compound & space group & system & theory & remark & result \\
\hline
amorphous aluminum silicon yttrium oxide (Al$_{0.52}$Si$_{0.25}$Y$_{0.23}$O$_{1.625}$) & - & - & a learned potential & - & ρ 3.309 g/cm3; atomic density (N) 77.482 atoms/nm³; mean coordination of the cations 4.751 \\
zinc-blende GaAs & F-43m & Be on Ga's site next to Be on Ga's site & DFT-HSE06 & - & net spin moment at charge -2 0 Bohr magnetons \\
BaEu4Cd & P4/mmm & - & DFT-HSE06 & doubtful: it relaxed to a cell whose proportions differ from the given one's by over 8% & frequency of the lowest Γ-point optical mode (negative values denote imaginary frequencies) 27.11 cm⁻¹ \\
MnNi$_{15}$Ge$_4$ & P4/mmm, #123 & - & DFT-r2SCAN & - & μ$_{0M}$ 0.39 T; spin polarization at E$_F$ -53 % \\
PtZnIn & P-62m, #189 & - & DFT-r2SCAN & - & small-sphere absorption in water over the 400–700 nm range 18 μm²/μm³; small-sphere absorption in water over the 700–1350 nm range 2.1 μm²/μm³ \\
a-Hf$_2$La$_2$O$_7$ on a 4H-SiC substrate & - & - & DFT-r2SCAN & a learned potential made the glass & insulator density 7.39 g/cm3; ε$_∞$ of the gate dielectric 4.08 \\
SrGaAlSe4 & P4/nbm & at 300 K & r2SCAN+rVV10 & - & 3rd-order/2nd-order force ratio in percent for thermal displacements with classical statistics 17; percentage share of four-phonon interactions in the scattering of heat-conducting phonons 8; wave-like tunneling share of κ$_L$ in percent 4 \\
PbSnSSe & P2/m, #10 & -1.5% [100] uniaxial strain, lateral dimensions fixed & DFT-PBEsol & - & frequency of the lowest Γ-point optical mode (negative values denote imaginary frequencies) -29.33 cm⁻¹ \\
BaAu$_2$SiS$_4$ & I222, #23 & - & r2SCAN+rVV10 & - & V$_{zz}$(Ba) -7.94 ×10²¹ V/m²; η$_Q$(Ba) 0.69; absolute value of the nuclear quadrupole coupling constant of barium 45.3 MHz; highest-frequency Ba NQR line 24.4 MHz; V$_{zz}$(Si) -0.123 ×10²¹ V/m² \\
Fr$_2$NaPbF$_6$ & Fm-3m, #225 & - & DFT-r2SCAN & - & net magnetization 0.00 Bohr magnetons per atom \\
Y$_2$Al$_3$ & Cmce, #64 & - & DFT-r2SCAN & - & imaginary part of the dielectric constant due to interband transitions at 3 eV 14; imaginary part of the dielectric constant due to interband transitions at 5 eV 7.7 \\
RaPb3Se4 & Cmmm & - & r2SCAN+rVV10 & - & V$_{zz}$(Ra) 5.01 ×10²¹ V/m²; η$_Q$(Ra) 0.84 \\
ScPd$_8$Bi$_2$ & C2/m, #12 & - & DFT-r2SCAN & - & mean Bader basin volume V$_{Bader}$ of Sc 10.0 Å3; mean Bader basin volume V$_{Bader}$ of Pd 17.5 Å3; mean Bader basin volume V$_{Bader}$ of Bi 20.5 Å3 \\
SrPdAs & P6$_3$/mmc, #194 & - & DFT-r2SCAN & - & ω$_{max}$ 222 cm⁻¹; DOS-weighted average phonon frequency ω$_{av}$ 119 cm⁻¹; Debye temperature from the mean phonon frequency 229 K; largest phonon DOS gap 52 cm⁻¹; zero-point energy 22.2 meV per atom; specific heat capacity at constant volume c$_V$ (T = 298 K) 0.269 J/g·K \\
Ge2BrF4 & C2 & - & r2SCAN+rVV10 shifted to the HSE06 gap & - & photon energy hν at the 1 per micron onset of direct absorption 4.84 eV; computed onset energy in excess of the band gap E$_g$ 0.37 eV; photon energy hν at the 10 per micron onset of direct absorption 5.45 eV; optical absorption coefficient for vertical transitions at a wavelength of 589 nm 0.00 per μm; limiting efficiency of a 0.5-micrometre-thick solar cell based on the direct absorption spectrum 0.0 % \\
Nb5Mn4Fe & P4/mmm & - & DFT-r2SCAN & metallic, and in good metals electrons carry most of the heat & Pugh ratio (K/G) 2.34; longitudinal speed of sound 6.32 km s⁻¹; transverse speed of sound 3.29 km s⁻¹; average speed of sound 3.69 km s⁻¹; T$_D$ 452 K; amorphous limit of the lattice thermal conductivity 1.2 W/mK \\